Q: What does r2SCAN+rVV10 give for Ag2MnSe2 (P-3m1)?
A: The largest local moment is 4.46 μ_B, the saturation magnetisation μ_0M_s is 0.00 T, the magnitude of the spin polarization at the Fermi level is 0.0 % and the magnetic energy difference ΔE = E_other − EFM (lowest-energy other order) is -9 meV per magnetic atom.